Calculated properties

## alpha-GaN, Va_N–C_Ga
DFT-HSE06 results
remark: C_Ga–v_N can rearrange into a lower defect; shallow levels aren't counted
maximum stable charge: 4 e
min. stable charge state: 0 e